First-principles data

crystal; symmetry; functional; E_exfol [meV Å⁻²]; E_exfol/atom [meV atom⁻¹]; vacuum level difference between the two sides of the monolayer [eV]; single-layer thickness (outermost atoms, center to center) [angstrom]
TiPb9O11; P4; r2SCAN+rVV10; 22.7; 87; 0.45; 3.28